Simulation summary

1. Gd2ReMnB4 (P21/m): r2SCAN total magnetic moment 11.17 μB/formula unit